DFT-r2SCAN predicts that La2P3N7 [C2/c] (at a temperature of 300 K) has a κ_ph ∥ a of 15 W/mK, a lattice thermal conductivity κ_l in the b direction of 14 W/mK and a κ_lat (c axis) of 17 W/mK.